Calculated properties

vdW-DF-C09 predicts that C10H6Cl2AgI4N2 (space group P-1) (remark: doubtful: it includes the strain energy of another functional's geometry) has a formation energy of 0.03 eV per atom.